DFT results

TlBiCo₂Cl₈ (#148); r2SCAN+U+rVV10; theoretical minimum direct band gap: 3.07 eV; theoretical band gap with SOC: 2.48 eV